Ba2ZnSb2 (Ibam) | derived from AMSET without the carriers' screening of phonons (r2SCAN's bands fitted to HSE06's, with spin-orbit coupling), and from the phonons' Boltzmann equation (r2SCAN) | peak figure of merit with holes at 600 K for the lattice scaled from 300 K: 0.519
BaY2Si2O7F2 (No. 2), free holes | HSE06 with spin–orbit coupling (remark: The holes are so heavy that they may hop rather than move in bands, which the calculation assumes) | Seebeck coefficient at 300 K (doping 1e+18 per cm³): 699 μV/K | Seebeck coefficient at 300 K (doping 1e+19 per cm³): 500 μV/K | Seebeck coefficient at 300 K (doping 1e+20 per cm³): 302 μV/K | Seebeck coefficient at 300 K (doping 1e+21 per cm³): 104 μV/K
ordered GaTe0.5S0.5 (No. 186) | r2SCAN+D3(BJ) | hole mass (harmonic mean over directions): 0.309 m_e
RaInP (Pnma) | r2SCAN+rVV10 | field gradient Vzz (Ra): 13.1 ×10²¹ V/m² | field gradient's asymmetry (Ra): 0.84 | field gradient Vzz (In): 10.1 ×10²¹ V/m² | field gradient's asymmetry (In): 0.04 | quadrupole coupling size (In): 188 MHz | highest NQR line (In): 31.3 MHz
Zn2V3O8 (No. 12), neutral Va_Zn, Zn-rich | r2SCAN+U | change of net moment: 2 μB
Yb2NpO6 (P42/mnm) | r2SCAN+U | electrons per atom (filled shells, Yb 5d): 1.1 | band centre from the valence band top (filled shells, Yb 5d): -2.86 eV | electrons per atom (filled shells, Yb 4f): 13 | band centre from the valence band top (filled shells, Yb 4f): -1.24 eV | electrons per atom (filled shells, Np 6d): 1.6 | band centre from the valence band top (filled shells, Np 6d): -3.50 eV
Ga4PN2Sb (No. 115) | HSE06 | computed band gap: 0.0 eV
RbCmSe2 (No. 166) | r2SCAN+rVV10 | band centre from the valence band top (filled shells, Se 4p): -1.53 eV
RhIrAsO6 (P-31c) | r2SCAN | mean Bader charge (Rh): 1.51 e | mean Bader charge (Ir): 1.83 e | mean Bader charge (As): 2.77 e | mean Bader charge (O): -1.02 e
Ru4Al13 (No. 12) | r2SCAN | shear modulus: 82.7 GPa | Young's modulus: 209 GPa | Poisson ratio: 0.26 | density: 4.87 g/cm³ | hydrostatic bulk modulus: 147 GPa | universal anisotropy index: 0.38
PZT 75/25 (No. 1) | r2SCAN | largest longitudinal e: 9.84 C/m² | largest longitudinal g: 101 mV m/N | largest thickness coupling k2: 57.7 % | largest shear thickness coupling k2: 76.5 %
TiIr on CdSe(000-1) | r2SCAN with HSE06 band edges (remark: this method failed its lab check) | electron barrier: 0.15 eV | hole barrier: 1.27 eV
LiRuF6 (R-3) | MS2 (remark: doubtful: it includes the strain energy of another functional's geometry) | formation energy: -2.0 eV/atom
CsCl-type PdAl, (001) in-plane biaxial strain of +1.6% | GW (G₀W₀@PBEsol) | density of states within about 0.2 eV of the Fermi level: 0.325 states/eV per atom | mean Fermi velocity: 10.13 10⁵ m/s
MoAlB4 (No. 191), uniaxial strain ε = -0.8% along [1-100] | PET-OMat-S (machine-learned potential) (remark: without LO-TO splitting) | highest zone-center phonon frequency: 968 cm-1
V2RhIr (No. 65) | r2SCAN | mean Bader basin volume (V): 9.5 Å³ | mean Bader basin volume (Rh): 16.7 Å³ | mean Bader basin volume (Ir): 18.8 Å³
GdCuSb2 (No. 129) | r2SCAN | density: 8.33 g/cm³
La2MgIn (No. 123) | r2SCAN | interband ε2 (3 eV): 9.9 | interband ε2 (5 eV): 5.1
Ca3TaN3 (No. 63), calculated at 300 K | r2SCAN | lattice thermal conductivity: 5.8 W/(m K) | isotopically pure lattice thermal conductivity: 5.8 W/(m K) | lattice thermal conductivity in 100 nm grains: 3.7 W/(m K) | lattice thermal diffusivity: 2.9 mm²/s | isochoric heat capacity: 2.01 MJ/(m³ K) | heat capacity weighted anharmonic linewidth percent of frequency: 1.9
WMnAl (I4mm) | r2SCAN | field gradient Vzz (W): 8.81 ×10²¹ V/m² | field gradient's asymmetry (W): 0.03 | field gradient Vzz (Mn): -1.00 ×10²¹ V/m² | field gradient's asymmetry (Mn): 0.05 | quadrupole coupling size (Mn): 8.01 MHz | highest NQR line (Mn): 2.40 MHz
LuCuSn (No. 194) | r2SCAN | colour CIELAB (L*): 78 | colour CIELAB (a*): 6 | colour CIELAB (b*): 18 | colour CIELAB (C*): 19
RbPS3(110) (No. 71), 10.7 Å thick | PBEsol | surface energy: 0.1 J/m2
NaGeP (No. 186) | PBEsol | lowest optical phonon at the zone centre (negative if imaginary): 43.27 cm⁻¹ | mean electronic relative permittivity: 10.73 | mean lattice thermal conductivity at 300 K: 5.290 W/(m K) | lattice thermal conductivity across the c axis at 300 K: 6.893 W/(m K) | lattice thermal conductivity along the c axis at 300 K: 2.085 W/(m K) | mean lattice thermal conductivity at 300 K with a single isotope of each element: 5.560 W/(m K)
amorphous Sn80Hf20 oxide | r2SCAN+rVV10 (remark: a learned potential made the glass) | Cahill-Pohl minimum thermal conductivity at 300 K: 0.96 W/(m K) | Cahill-Pohl minimum thermal conductivity at high temperature: 1.1 W/(m K) | longitudinal speed of sound: 5.14 km/s | transverse speed of sound: 2.72 km/s